orthorhombic Sn3GeO8 (space group Cmmm) by DFT-PBE -> unit-cell volume 284.3 Å³, number of formula units Z 2
tetragonal magnesium hafnate (space group I4/mcm) by hybrid DFT (HSE06) -> unit-cell volume 244.4 Å³, number of formula units Z 4, volume per atom 12.22 Å³
BaCa2P2 (space group P-3m1) by mBEEF -> unit-cell volume (5 atoms) 157.0 Å³
orthorhombic NaScSiO4 (space group Pnma) by DFT (r2SCAN) -> unit-cell volume (28 atoms) 326.5 Å³
ZrMoS4 (space group P-6m2) by r²SCAN+rVV10 -> unit-cell volume 121.3 Å³, number of formula units Z 1
trigonal CsK2Cl3 (space group P-3m1) by DFT (r2SCAN) -> unit-cell volume 208.1 Å³, number of atoms in the cell 6
tetragonal LuScAs2O8 (space group I-4m2) by PET-MAD-S 1.6 (machine-learned potential) -> unit-cell volume (Z = 2) 289.9 Å³, volume per atom 12.08 Å³
orthorhombic MnCoIrSn (space group Pmmm) by DFT (r2SCAN) (remark: doubtful: it relaxed to a cell whose proportions differ from the given one's by over 8%) -> unit-cell volume (4 atoms) 58.84 Å³